{"formula": "orthorhombic Al1 In1 N2", "sg": "Pna2_1", "case": "Tm substitutional on In", "xc": "r²SCAN with HSE06 band edges", "number of unpaired non-4f electrons (q = +1)": 1, "number of unpaired non-4f electrons (q = 0)": 0.00}
{"formula": "tetragonal O3 W1", "sg": "P-42_1m", "case": "Ho substitutional on W", "xc": "r²SCAN with HSE06 band edges", "remark": "The perfect crystal gains by a distortion that a defect or a carrier set off in another calculation, so it is probably unstable at 0 K, and these numbers are for the undistorted form", "number of unpaired non-4f electrons (q = +1)": 0.00, "number of unpaired non-4f electrons (q = 0)": 1, "number of unpaired non-4f electrons (q = -1)": 0.00, "number of unpaired non-4f electrons (q = -3)": 0.00}
{"formula": "takedaite (Ca3(BO3)2)", "case": "Pr substitutional on Ca", "xc": "r²SCAN with HSE06 band edges", "number of unpaired non-4f electrons (q = +1)": 0.00, "number of unpaired non-4f electrons (q = 0)": 1, "number of unpaired non-4f electrons (q = -1)": 0.00}
{"formula": "orthorhombic S3 Sr2 Zn1", "sg": "Pnma", "case": "Pm substitutional on Sr, site 4c at 0.08 0.25 0.21", "xc": "r²SCAN with HSE06 band edges", "remark": "further charges may be stable", "number of unpaired non-4f electrons (q = +1)": 0.00, "number of unpaired non-4f electrons (q = 0)": 1}